{"formula": "SrBi2O6", "sg": "P-31m", "xc": "AFQMC on cohesion (against r2SCAN)", "AFQMC correction to the cohesive energy [eV per atom]": -0.05}
{"formula": "pseudocubic Si3P4", "sg": "P-43m", "xc": "AFQMC on cohesion (against r2SCAN)", "AFQMC correction to the cohesive energy [eV per atom]": 0.09}